DFT results

Formula & Symmetry & Functional & Number of electrons in occupied 5p states per Ba atom & Barium 5p band centre (filled states only, Fermi level at zero) [eV] & Number of electrons in occupied 4d states per Pd atom & Palladium 4d band centre (filled states only, Fermi level at zero) [eV] \\
\hline
BaPd$_{5}$ & P6/mmm & r2SCAN & 6.0 & -12.70 & 9.4 & -2.34 \\